ordered Ge0.5Sn0.5S0.5Te0.5 (space group Cm) by PET-OMAD-S (machine-learned potential) → conventional cell volume (16 atoms) 399.1 Å³, volume per atom 24.94 Å³
2H-Au by DFT-LDA → unit cell volume (2 atoms) 33.13 Å³
U3Hf5C8 (space group C2/m) by r2SCAN meta-GGA → conventional cell volume (64 atoms) 875.5 Å³
La2NiMnO6 (space group C2) by r2SCAN+U → unit cell volume 466.0 Å³, number of atoms in the cell 40
TlNO3 (space group R3m) by r2SCAN meta-GGA (remark: doubtful: it relaxed to a cell whose proportions differ from the given one's by over 8%) → unit cell volume (hexagonal axes) 245.1 Å³, number of atoms in the cell 15
KCuIr2S4 (space group R3m) by HSE06 hybrid DFT → volume of the unit cell (hexagonal axes) 439.7 Å³, number of formula units Z 3, volume per atom 18.32 Å³
ZnGa3Al3 (space group R3) by DFT (PBEsol) → unit-cell volume (hexagonal axes, 21 atoms) 345.2 Å³
LuScO2 (space group R-3m) by r2SCAN+rVV10 → cell volume (hexagonal axes) 188.6 Å³, number of atoms in the cell 12
AlB3P2Sb2 (space group Cmm2) by DFT (PBEsol) → volume of the unit cell (16 atoms) 268.8 Å³, volume per atom 16.80 Å³
Ag4Cr3AlO8 (space group C2/m) by PBE+U → volume of the conventional unit cell (32 atoms) 372.5 Å³
TiHf3Mo2C3 (space group P3m1) by r2SCAN meta-GGA → unit-cell volume 129.3 Å³, number of atoms in the cell 9, volume per atom 14.36 Å³
ScPb2TaO6 (space group Amm2) by LAK → conventional cell volume 285.5 Å³, number of atoms in the cell 20
Cu3Au-type PtCu3 by MACE-MPA-0 (machine-learned potential) → conventional cell volume 51.92 Å³, number of formula units Z 1
SiB3N4 (space group R-3m) by r2SCAN meta-GGA → unit cell volume (hexagonal axes) 482.4 Å³, number of formula units Z 6, volume per atom 10.05 Å³
Ho2S3 (space group Pnma) by r2SCAN meta-GGA → unit cell volume (20 atoms) 423.2 Å³
WMoIrCo4Cu (space group Pm) by PET-OMat-S (machine-learned potential) → volume of the unit cell 99.07 Å³, number of formula units Z 1, volume per atom 12.38 Å³
ordered Cs0.75Rb0.25Cl (space group Im-3m) by PET-MAD-S 1.6 (machine-learned potential) → unit cell volume (16 atoms) 551.7 Å³
Pb2SeBr2 (space group R-3m) by rVV10 → unit cell volume (hexagonal axes) 499.7 Å³, number of atoms in the cell 15
MgZnTe2 (space group R3m) by DFT (PBEsol) → unit-cell volume (hexagonal axes) 733.7 Å³, number of formula units Z 6
Pb4Cd2Te3Se3 (space group C2) by r2SCAN meta-GGA → volume of the unit cell 729.8 Å³, number of formula units Z 2
WIrPt (space group Imm2) by r2SCAN meta-GGA → unit-cell volume (6 atoms) 89.70 Å³, volume per atom 14.95 Å³
CaMgF4 (space group P4/mmm) by DFT-LDA → unit cell volume 67.20 Å³, number of formula units Z 1
Rb2NaMnBr6 (space group I4/m) by r2SCAN+U → volume of the unit cell (Z = 2) 634.8 Å³
Cd2HgZnTe4 (space group P3m1) by SevenNet-0 (machine-learned potential) → volume of the conventional unit cell (8 atoms) 278.0 Å³
ordered Ba0.5Sr0.5TiO3 (space group Fm-3m) by rigid-ion Morse (force field) → conventional cell volume 498.5 Å³, number of atoms in the cell 40, volume per atom 12.46 Å³
Pt4S4SeTe3 (space group R3m) by PET-MAD-S 1.6 (machine-learned potential) → unit-cell volume (hexagonal axes) 876.3 Å³, number of formula units Z 3, volume per atom 24.34 Å³
Lu2AuO2Br3 (space group P21/m) by r2SCAN meta-GGA → unit cell volume 347.8 Å³, number of atoms in the cell 16
CaOs2 (space group P63/mmc) by r2SCAN meta-GGA → cell volume (Z = 4) 211.9 Å³, volume per atom 17.66 Å³
AlBN2 (space group P-6m2) by rev-vdW-DF2 → unit cell volume 49.68 Å³, number of atoms in the cell 4
K2AgInF6 (space group Fm-3m) by PET-OMat-S+D3(BJ) (machine-learned potential) → unit cell volume (40 atoms) 711.9 Å³, volume per atom 17.80 Å³
LiBa2GaS4 (space group P21/m) by r2SCAN+rVV10 → volume of the unit cell (Z = 2) 395.2 Å³
MgBeCd4Se2Te4 (space group C2) by BEEF-vdW → cell volume (24 atoms) 759.2 Å³